Calculated properties

compound; space group; theory; result; measured
Sr₄BiNTe; Cmcm; r²SCAN+rVV10; "shear modulus of elasticity 27.1 GPa; elastic modulus 66.8 GPa; Poisson's ratio (μ) 0.23; mass per unit volume 5.29 g/cm^3; bulk modulus B 41.8 GPa; Ranganathan–Ostoja-Starzewski anisotropy index 0.38"; -
Y₄NiPd₃; Pm; r2SCAN; "shear modulus of elasticity 26.5 GPa; elastic modulus 72.1 GPa; Poisson's ratio (μ) 0.36; mass per unit volume 7.01 g/cm^3; bulk modulus B 86.1 GPa; Ranganathan–Ostoja-Starzewski anisotropy index 0.74"; -
Ta3Si; P42/n; r2SCAN; "shear modulus of elasticity 95.8 GPa; elastic modulus 251 GPa; Poisson's ratio (μ) 0.31; mass per unit volume 14.1 g/cm^3; bulk modulus B 221 GPa; Ranganathan–Ostoja-Starzewski anisotropy index 0.20"; density 14.11 g/cm³ (PTi3 type)
LaNiAuSn₂; P4/nmm; r2SCAN; "shear modulus of elasticity 35.7 GPa; elastic modulus 95.5 GPa; Poisson's ratio (μ) 0.34; mass per unit volume 9.55 g/cm^3; bulk modulus B 96.9 GPa; Ranganathan–Ostoja-Starzewski anisotropy index 0.28"; -
ErGa; Cmcm; r²SCAN+rVV10; "shear modulus of elasticity 52 GPa; elastic modulus 128 GPa"; -
Ag₂GaBSe₄; P1; r²SCAN+rVV10; "shear modulus of elasticity 19 GPa; elastic modulus 51 GPa"; -
BeZnSn2As4; I-4; r2SCAN; "shear modulus of elasticity 40.7 GPa; elastic modulus 101 GPa; Poisson's ratio (μ) 0.24; mass per unit volume 5.35 g/cm^3; bulk modulus B 65.1 GPa; Ranganathan–Ostoja-Starzewski anisotropy index 0.46"; -
Cd3Re(H2PO3)8·4H2O; P1; r2SCAN; "shear modulus of elasticity 16 GPa; elastic modulus 42 GPa"; -
ordered NiGa₀.₂₅Al₀.₇₅; P4/mmm; r2SCAN; "shear modulus of elasticity 75.5 GPa; elastic modulus 198 GPa; Poisson's ratio (μ) 0.31; mass per unit volume 6.79 g/cm^3; bulk modulus B 178 GPa; Ranganathan–Ostoja-Starzewski anisotropy index 2.3"; -
YRu₃Si₂; P6/mmm; r2SCAN; "shear modulus of elasticity 89.3 GPa; elastic modulus 232 GPa; Poisson's ratio (μ) 0.30; mass per unit volume 7.77 g/cm^3; bulk modulus B 194 GPa; Ranganathan–Ostoja-Starzewski anisotropy index 0.17"; -
YCr₇Sn₈TaAs₇O₄₈; Cmm2; r²SCAN+U; "shear modulus of elasticity 113 GPa; elastic modulus 289 GPa"; -
CaMnSnO4; Imma; r²SCAN+U; "shear modulus of elasticity 35.1 GPa; elastic modulus 96.6 GPa; Poisson's ratio (μ) 0.38; mass per unit volume 4.81 g/cm^3; bulk modulus B 128 GPa; Ranganathan–Ostoja-Starzewski anisotropy index 2.7"; -
Cu₃Nb₂O₈; P1̄; r²SCAN+U; "shear modulus of elasticity 55 GPa; elastic modulus 143 GPa"; -
SrCa₂VF₈; P2/m; r²SCAN+U; "shear modulus of elasticity 37.9 GPa; elastic modulus 98.6 GPa; Poisson's ratio (μ) 0.30; mass per unit volume 3.75 g/cm^3; bulk modulus B 82.0 GPa; Ranganathan–Ostoja-Starzewski anisotropy index 0.34"; -
Sm₂Cr₂C₃; C2/m; r2SCAN; "shear modulus of elasticity 65 GPa; elastic modulus 169 GPa"; -
Fe₂Ir; Cmcm; r2SCAN; "shear modulus of elasticity 104 GPa; elastic modulus 269 GPa"; -